According to PET-OMAD-S (machine-learned potential), NbTa2 in I4/mmm, tetragonal has a cell volume V (6 atoms) of 105.7 Å³.